Computed values

tetragonal NaBF$_4$ (space group I4$_1$/a)
functional: r²SCAN
cell volume: 256.1 Å³
number of atoms in the cell: 24
volume per atom: 10.67 Å³

rhombohedral MgZnO$_2$ (space group R-3m)
functional: LDA+U
cell volume (hexagonal axes): 110.5 Å³
number of formula units Z: 3

tetragonal KMgScN$_2$ (space group P-4m2)
functional: AM05
cell volume (5 atoms): 95.38 Å³

monoclinic NiBi$_2$ (space group C2/m)
functional: SevenNet-0 (machine-learned potential)
cell volume (Z = 4): 287.3 Å³

PtS2 (space group P-3m1)
functional: vdW-DF-cx
cell volume: 51.95 Å³
number of atoms in the cell: 3

monoclinic Sr$_6$As$_2$PAt$_3$ (space group C2/m)
functional: HSE06
cell volume (24 atoms): 887.1 Å³

cubic Mo$_6$CoIr (space group Pm-3)
functional: r²SCAN
cell volume (8 atoms): 119.9 Å³

orthorhombic CaSc$_2$BC$_3$ (space group Cmcm)
functional: r²SCAN
cell volume: 374.1 Å³
number of atoms in the cell: 28

trigonal TaWN$_2$ (space group P-3m1)
functional: r²SCAN
cell volume (Z = 3): 125.3 Å³

triclinic C$_{12}$H$_{32}$O$_{22}$Yb$_2$ (space group P-1)
functional: r2SCAN+rVV10
cell volume: 573.9 Å³
number of formula units Z: 1
volume per atom: 8.440 Å³

V6PtPd (space group P4/mmm)
functional: PBE
cell volume (Z = 1): 111.3 Å³

orthorhombic Ta$_3$MoCo$_2$ (space group Fmm2)
functional: SevenNet-l3i5 (machine-learned potential)
cell volume (Z = 4): 364.5 Å³

Ti4TaN4 (space group I4/m)
functional: PBEsol
cell volume: 187.9 Å³
number of formula units Z: 2

CuCrO2 (space group C2/m)
functional: r²SCAN
cell volume: 86.58 Å³
number of formula units Z: 2
volume per atom: 10.82 Å³

trigonal ScAlN$_2$ (space group P3m1)
functional: PET-OMat-S+D3(BJ) (machine-learned potential)
cell volume: 147.6 Å³
number of atoms in the cell: 12
volume per atom: 12.30 Å³

antiperovskite K$_3$AuO
functional: r2SCAN+rVV10
cell volume: 139.5 Å³
number of formula units Z: 1

trigonal MoCdInF$_6$ (space group P312)
functional: PET-OMat-S (machine-learned potential)
cell volume: 173.2 Å³
number of formula units Z: 1

TiIrAl (space group P3m1)
functional: PET-OMat-S (machine-learned potential)
cell volume: 45.98 Å³
number of formula units Z: 1

wurtzite InP (space group P6$_3$mc)
functional: rSCAN
cell volume: 102.3 Å³
number of atoms in the cell: 4

orthorhombic Fe$_2$PS$_5$ (space group Imma)
functional: PBEsol
cell volume (Z = 4): 542.6 Å³

cubic ZrIrZnAl (space group F-43m)
functional: r2SCANh
cell volume: 253.3 Å³
number of atoms in the cell: 16

tetragonal Sc$_3$TiPt$_2$ (space group P4/mmm)
functional: PBEsol
cell volume (Z = 1): 108.3 Å³

Mn3Fe3Si2B (space group P-62m)
functional: r²SCAN
cell volume (9 atoms): 100.9 Å³
volume per atom: 11.21 Å³

tetragonal YBiV$_2$O$_8$ (space group I-4m2)
functional: OFR2
cell volume: 328.8 Å³
number of formula units Z: 2
volume per atom: 13.70 Å³

orthorhombic HfTa$_3$Nb$_4$ (space group Cmmm)
functional: r²SCAN
cell volume (Z = 2): 296.1 Å³
volume per atom: 18.50 Å³

orthorhombic MnCo$_3$Ni$_2$ (space group Amm2)
functional: PET-OMat-S (machine-learned potential)
cell volume (Z = 2): 129.5 Å³

trigonal AlSbO$_4$ (space group P3$_1$21)
functional: PBE
cell volume: 295.1 Å³
number of atoms in the cell: 18

LuAlF6 (space group R-3)
functional: r²SCAN
cell volume (hexagonal axes, Z = 3): 339.4 Å³
volume per atom: 14.14 Å³

triclinic As$_4$O$_7$ (space group P-1)
functional: r²SCAN
cell volume (Z = 2): 296.7 Å³

monoclinic AgZn$_2$Al$_3$ (space group P2/m)
functional: PET-OMAD-S (machine-learned potential)
remark: doubtful
cell volume: 93.12 Å³
number of atoms in the cell: 6
volume per atom: 15.52 Å³

monoclinic AuBrF$_2$ (space group C2/m)
functional: r2SCAN+rVV10
cell volume (Z = 4): 311.0 Å³

monoclinic MnNi$_2$ (space group C2/m)
functional: PBEsol
remark: not the ground state
cell volume: 132.2 Å³
number of formula units Z: 4